DFT results

Compound; Space group; System; Method; Remark; Result
LiGdAu2; P63/mmc; -; r²SCAN; -; "Gd 5d projected DOS at the Fermi level (states/eV per Gd atom) 1.00; Gd 4f projected DOS at the Fermi level (states/eV per Gd atom) 0.057; Au 5d projected DOS at the Fermi level (states/eV per Au atom) 0.052"
ZrPt12Sn3; P4/mmm, tetragonal; -; r²SCAN; -; "elastic modulus c11 298 GPa; elastic modulus c12 189 GPa; elastic modulus c13 188 GPa; elastic modulus c33 292 GPa; elastic modulus c44 82.8 GPa; elastic modulus c66 92.4 GPa"
Fm-3m HfN(100)/R-3m CuAlO2(01-12) stack; -; -; r2SCAN+rVV10; this method failed a lab check: work of separation; work of separation 1.22 J/m²
Al3NP2; P63mc, hexagonal; -; LDA; doubtful: the gap is so narrow that the bands may be crossed or inverted; calculated Eg 0.1 eV
C5H7AgO2; P21/c, monoclinic; -; r2SCAN + SOC; -; "valence-band spin splitting Δv 0.00 meV; spin-splitting coefficient αVB 0.00 eV Å; energy separation of the spin-split conduction bands 0.00 meV; conduction-band spin-splitting constant α 0.00 eV Å"
Ni2ScTaO6; R3, rhombohedral; -; r2SCAN+U; -; "T_Curie 34 K; mean-field critical temperature 52 K; paramagnetic Curie–Weiss temperature -60 K; spin wave (SW) bandwidth WSW 15 meV"
Be2(BO3)(OH)·H2O; P1, triclinic; -; r2SCAN+rVV10; -; "elastic modulus c45 -1.2 GPa; elastic modulus c46 -1.7 GPa; elastic modulus c56 11.2 GPa"
amorphous zirconium-oxygen (33.3 at.% Zr and 66.7 at.% O); -; Ta replacing Zr (Ta_Zr); HSE06; "this method missed its lab check; a learned potential made the glass"; "standard deviation of the vertical +1 → 0 trap level above the valence band edge, taken over sites 0.06 eV; standard deviation of the vertical 0 → +1 trap level above the valence band edge, taken over sites 0.28 eV; standard deviation of the vertical -1 → 0 trap level above the valence band edge, taken over sites 0.11 eV"